Task: estimate the DFT (r2SCAN) result for Hf₂Rh intermetallic (I4/mmm).
Answer: plasma frequency 4.39 eV, root-mean-square Fermi velocity 4.48 ×10⁵ m/s, ρλ 12.4 ×10⁻¹⁶ Ω m², minimum plasma frequency 3.89 eV, plasma frequency along the direction where it is highest 4.61 eV and resistivity scaling figure of merit ρλ for the best axis 11.2 ×10⁻¹⁶ Ω m²

Task: estimate the DFT-PBEsol result for Ni₂O₃ (nickel oxide) (Cmcm).
Answer: V/N 8.5 Å3/atom